First-principles data

According to PET-OMat-S (machine-learned potential), Hg6Mg2S5Se3 (space group P3m1) has a unit cell volume (16 atoms) of 437.7 Å³.
According to r2SCAN+D3(BJ)-ATM, Zr5TiGa2C2 (zirconium titanium gallium carbide) (space group Amm2) has a unit cell volume of 341.8 Å³, a number of formula units Z of 2 and a volume per atom of 17.09 Å³.
At the PET-OMAD-S (machine-learned potential) level, intermetallic Ir2HgGa (space group P4/mmm) shows a unit cell volume (Z = 1) of 60.75 Å³.
According to r²SCAN, Ti2Pr2O5S2 (space group I4/mmm) has a unit cell volume (Z = 2) of 349.6 Å³.